SevenNet-0+D3(BJ) (machine-learned potential) predicts that GeP2O6F2 in P-3 has a volume of the conventional unit cell (11 atoms) of 139.3 Å³. DFT (PBEsol) predicts that NiPtBa4 in C2/m has a conventional cell volume (12 atoms) of 495.0 Å³ and a volume per atom of 41.25 Å³.